Computed values

hexagonal titanium(10-10)/cubic cadmium telluride (110) interface by r²SCAN+rVV10 (remark: this method failed a lab check: work of separation) => separation work 1.98 J/m^2